compound	space group	method	remark	result
orthorhombic iodine	Cmce, No. 64	PBE	it relaxed far from the starting structure	volume of the unit cell 412.2 Å³; number of atoms in the cell 8; volume per atom 51.53 Å³
hexagonal Ni5Ca	P6/mmm, No. 191	SevenNet-0 (machine-learned potential)	-	volume of the unit cell (Z = 1) 81.89 Å³; volume per atom 13.65 Å³
cubic SnZrSr2O6	Fm-3m, No. 225	MACE-MPA-0+D3(BJ) (machine-learned potential)	-	volume of the unit cell (40 atoms) 560.3 Å³
orthorhombic Re2O7 (rhenium(VII) oxide)	P212121, No. 19	PET-OMATPES (a learned potential that was trained on r²SCAN), at its own relaxed structure and not DFT's	-	volume of the unit cell (Z = 8) 1053 Å³
Pd2Ni2SiGe3	Pm	MACE-MPA-0 (machine-learned potential)	-	volume of the unit cell 116.8 Å³; number of atoms in the cell 8; volume per atom 14.60 Å³
hexagonal Al5Co2	P63/mmc, No. 194	PBE0	-	volume of the unit cell 374.1 Å³; number of atoms in the cell 28
BiInTe	Pbam	r²SCAN+rVV10	-	volume of the unit cell 836.4 Å³; number of atoms in the cell 24
U2TlSe6	Immm	PBEsol	-	volume of the unit cell (18 atoms) 458.7 Å³
monoclinic VTi2ZrS8	P2/m, No. 10	PBEsol	-	volume of the unit cell 220.9 Å³; number of atoms in the cell 12
CoNi3Si8	P4/mmm	GFN1-xTB (tight binding)	-	volume of the unit cell 174.6 Å³; number of formula units Z 1
demicheleite-(Cl) (bismuth sulfochloride)	-	HSE06+D3	-	volume of the unit cell (Z = 4) 293.5 Å³
ilmenite-type zinc metatitanate	-	PBEsol	-	volume of the unit cell (hexagonal axes) 306.6 Å³; number of formula units Z 6